Within r2SCAN meta-GGA, cesium cadmium zinc germanide (Cs4CdZnGe2) (C2/m) is found to have a volume of the conventional unit cell (16 atoms) of 644.3 Å³.